Calculated properties

r2SCAN+rVV10 run on C12H7BrN2O2S (space group P-1, triclinic) finished: EFG tensor eigenvalue Vzz for S = 16.1 ×10²¹ V/m², quadrupole asymmetry parameter for sulfur = 0.49, S quadrupolar coupling constant CQ (absolute value) = 27.0 MHz, highest S NQR frequency = 14.1 MHz, EFG tensor eigenvalue Vzz for Br = 80.3 ×10²¹ V/m², quadrupole asymmetry parameter for bromine = 0.12